tetragonal ScGe (scandium germanide) (I4_1/amd) by DFT-r2SCAN => root mean square Fermi speed 0.29 ×10⁶ m/s, coupling weighted logarithmic mean phonon energy 19 meV, coupling weighted root mean square phonon energy 22 meV, lambda times mean square phonon energy 200 meV², phonon energy below which half of lambda lies 20 meV, highest phonon energy 33 meV
γ-CuBr (F-43m), (311) surface by r²SCAN+rVV10 (remark: may be polar) => surface energy 0.32 J/m2
Be8CoIrAl2 (P-4m2), at 1.5 GPa by DFT-HSE06 => onset of strong absorption (10 per μm) 1.445 eV, reflectance at 589 nm 43.97 %, refractive index at 589 nm 4.593, extinction coefficient at 589 nm 1.227, refractive index at 193 nm 2.366, extinction coefficient at 193 nm 2.526
tetragonal intermetallic Zr5Fe4Au (P4/mmm) by DFT-r2SCAN => mean Bader charge (Zr) 1.27 e, mean Bader charge (Fe) -1.23 e, mean Bader charge (Au) -1.44 e
Mg2V3S5 (C2/c) by DFT-HSE06 => theoretical least direct gap 3.23 eV
triclinic Na6Zn(SO4)4·2H2O(01-2) surface (P-1) by r²SCAN+rVV10 => surface energy 0.43 J/m2
hexagonal HfTaN2 (hafnium tantalum nitride) (P6_3/mmc) by DFT-r2SCAN (remark: doubtful) => density of states within about 0.2 eV of the Fermi level 0.436 states/eV per atom
CePdCl6 (P-1) by r²SCAN+rVV10 => band centre from the valence band top (filled shells, Cl 3p) -2.47 eV